Computed values

chalcopyrite AgInSe2, Sn_In, in the growth that favours it most by r2SCAN+rVV10 with HSE06 band edges (remark: further charges may be stable) => formation energy E_f of the defect with charge +1 for a Fermi level at the top of the valence band -0.29 eV, formation energy E_f of the defect with charge 0 for a Fermi level at the top of the valence band 0.63 eV, formation energy E_f of the defect with charge -1 for a Fermi level at the top of the valence band 2.08 eV
monoclinic Tb3ONSe2 (C2/m), C_O, in the growth that favours it most by r2SCAN with HSE06 band edges (remark: further charges may be stable) => formation energy E_f of the defect with charge +1 for a Fermi level at the top of the valence band 2.05 eV, formation energy E_f of the defect with charge 0 for a Fermi level at the top of the valence band 3.17 eV, formation energy E_f of the defect with charge -1 for a Fermi level at the top of the valence band 4.64 eV
monoclinic BaY4Si5O17 (P21/m), H_i, in the growth that favours it most by r2SCAN with HSE06 band edges => formation energy E_f of the defect with charge +1 for a Fermi level at the top of the valence band -2.09 eV, formation energy E_f of the defect with charge 0 for a Fermi level at the top of the valence band 3.15 eV, formation energy E_f of the defect with charge -1 for a Fermi level at the top of the valence band 6.54 eV
Ca2Sb2S5 (P21/c), interstitial H, in the growth that favours it most by r2SCAN+rVV10 with HSE06 band edges => formation energy E_f of the defect with charge +1 for a Fermi level at the top of the valence band 0.38 eV, formation energy E_f of the defect with charge -1 for a Fermi level at the top of the valence band 2.76 eV
tetragonal NaZnP (P4/nmm), Pm_Na, in the growth that favours it most by r2SCAN with HSE06 band edges (remark: further charges may be stable) => formation energy E_f of the defect with charge +2 for a Fermi level at the top of the valence band 0.09 eV, formation energy E_f of the defect with charge +1 for a Fermi level at the top of the valence band 1.31 eV, formation energy E_f of the defect with charge 0 for a Fermi level at the top of the valence band 2.99 eV, formation energy E_f of the defect with charge -1 for a Fermi level at the top of the valence band 5.35 eV
C (Fd-3m), interstitial Mo, in the growth that favours it most by r2SCAN with HSE06 band edges => formation energy E_f of the defect with charge -2 for a Fermi level at the top of the valence band 30.47 eV
orthorhombic Si2ON2 (Cmc21), Si_i, in the growth that favours it most by r2SCAN with HSE06 band edges => formation energy E_f of the defect with charge +3 for a Fermi level at the top of the valence band -0.99 eV, formation energy E_f of the defect with charge +2 for a Fermi level at the top of the valence band -0.49 eV, formation energy E_f of the defect with charge +1 for a Fermi level at the top of the valence band 2.15 eV, formation energy E_f of the defect with charge 0 for a Fermi level at the top of the valence band 6.04 eV, formation energy E_f of the defect with charge -1 for a Fermi level at the top of the valence band 10.76 eV
inverse spinel Mg2SnO4 (Imma), Li_Mg, site 4e at 0 0.25 0.64, in the growth that favours it most by r2SCAN with HSE06 band edges (remark: further charges may be stable) => formation energy E_f of the defect with charge +1 for a Fermi level at the top of the valence band 2.32 eV, formation energy E_f of the defect with charge 0 for a Fermi level at the top of the valence band 1.68 eV, formation energy E_f of the defect with charge -1 for a Fermi level at the top of the valence band 3.32 eV